| Formula | Symmetry | System | Functional | Remark | Result |
|---|---|---|---|---|---|
| RhGeSe4 | C2/m, No. 12 | - | r2SCAN+rVV10 | - | permittivity at 633 nm (ε1) 10; permittivity at 633 nm (ε2) 18 |
| CeOsSi | P4/nmm, No. 129 | - | r²SCAN | without LO-TO splitting | highest zone-center phonon frequency 354 cm-1 |
| magnesite (MgCO3) | R-3c | Cl on O's site, in the growth that favours it most | r2SCAN with HSE06 band edges | - | formation energy with Fermi level in mid gap 3.63 eV |
| GaAl2P3 | Cc, No. 9 | phosphorus vacancy (VP), site 4a at 0.37 0.42 0.13 | r2SCAN with HSE06 band edges | further charges may be stable | unpaired electrons (charge +3) 0.00; unpaired electrons (charge +1) 0.00; unpaired electrons (charge 0) 1; unpaired electrons (charge -1) 0.00 |
| Ti2MnCoIr2Al2 | P-4m2, No. 115 | - | r²SCAN | - | states at Fermi level with spin-orbit coupling 0.37 per eV per atom; cohesive energy with spin-orbit coupling 5.47 eV/atom |
| LaIrSi | P21/c | - | r²SCAN | - | formation energy -1.05 eV/atom |
| monoclinic perovskite bismuth scandium oxide | - | hole carriers | HSE06 + SOC | - | Seebeck coefficient at 300 K (doping 1e+18 per cm³) 633 μV/K; Seebeck coefficient at 300 K (doping 1e+19 per cm³) 435 μV/K; Seebeck coefficient at 300 K (doping 1e+20 per cm³) 244 μV/K; Seebeck coefficient at 300 K (doping 1e+21 per cm³) 98 μV/K |
| (110) Cu3Au-type NbIr3 surface | - | - | r²SCAN | - | surface energy 3.32 J/m2 |
| Ba3Zn2Sb4 | C2/m, No. 12 | - | HSE | - | volume 33.6 Å³/atom |
| Rb2Ni3Se4 | Fmmm, No. 69 | - | r2SCAN+rVV10 | - | electron density of states mass 2.0 m_e; effective density of conduction states at 300 K 6.9e+19 per cm³; distance to the next conduction band 0.45 eV; hole mass 1.5 m_e; hole density of states mass 3.6 m_e; effective density of valence states at 300 K 1.7e+20 per cm³ |
| Au7GaSn2Sb2 | I4/mmm | - | r²SCAN | - | states at the Fermi level per eV per atom of its element (Sb 5p) 0.65 |
| Zr2NiP2 | P63/mmc, No. 194 | - | r²SCAN | - | elastic constant (C11) 309 GPa; elastic constant (C12) 121 GPa; elastic constant (C13) 114 GPa; elastic constant (C33) 216 GPa; elastic constant (C44) 109 GPa |